Calculated properties

According to LAK, YSc2InN4 (P2/m) has a unit cell volume of 103.0 Å³ and a number of formula units Z of 1.